We ran r2SCAN on SnNd2S5 (Pbam) and found that its electron density-of-states effective mass is 0.20 mₑ, its conduction-band effective DOS at 300 K is 2.2e+18 per cm³, its energy separation to the next conduction band is 1.02 eV, its effective mass of a hole (m*h) is 0.91 mₑ, its hole DOS mass mdh is 1.5 mₑ and its 300 K effective density of valence-band states NV is 4.5e+19 per cm³.
We ran r²SCAN+U on MoFr2F6 (I4/mmm) and found that its Mo 4d orbital occupancy per atom is 3.5, its occupied Mo 4d band center relative to the valence band maximum is -3.82 eV, its F 2p orbital occupancy per atom is 5.6 and its occupied F 2p band center relative to the valence band maximum is -4.00 eV.
We ran PBEsol on MnFe2PdNi2 (P4mm) and found that its heat of formation is 0.02 eV atom⁻¹.
When cubic SnTe(110) grown on cubic InSb(110) is calculated with r²SCAN+rVV10, the work per unit area to separate the interface into two free surfaces is 0.717 J/m^2, the shortest nearest-neighbour distance across the interface is 2.93 Å and the interfacial dipole is -0.0123 eV.
When the (001) surface of Pt8PdAl2 (C2/m) (11.9 Å film) is calculated with PET-OMat-S (machine-learned potential), the surface energy is 1.79 J/m^2.
We ran r²SCAN with HSE06 band edges on a N dopant on an O site in Al14Mg3O24 (Cm) (Wyckoff site 2a, x = 0.92, y = 0, z = 0.3) and found that its number of unpaired electrons (q = 0) is 1 and its number of unpaired electrons (q = -1) is 0.00.
We ran r2SCAN on Au4La3Ca (I4/mmm) and found that its G-modulus is 17.0 GPa, its elastic modulus (E) is 47.0 GPa, its Poisson's ratio ν is 0.38, its mass density is 9.90 g/cm³ and its B is 67.8 GPa.
We ran r2SCAN on RhGe (Pnma) and found that its zz component of the Rh electric-field-gradient tensor in its principal axis system is 6.09 ×10²¹ V/m², its EFG asymmetry parameter η at the Rh site is 0.12, its zz component of the Ge electric-field-gradient tensor in its principal axis system is -8.12 ×10²¹ V/m², its EFG asymmetry parameter η at the Ge site is 0.18, its Ge NQCC (absolute value) is 38.5 MHz and its position of the highest-frequency peak in the germanium NQR spectrum is 6.40 MHz.